DFT results

When orthorhombic Cs3FeSe3 (Cmce, No. 64) is calculated with r2SCAN+rVV10, the energy above the ground-state hull is 0.0 meV/atom, the atomisation energy per atom is 3.36 eV/atom and the volumetric mass density is 4.46 g/cc.

We ran r²SCAN on SrY2Ru (P4/mmm) and found that its energy above the ground-state hull is 88 meV/atom, its atomisation energy per atom is 4.24 eV/atom and its volumetric mass density is 5.03 g/cc.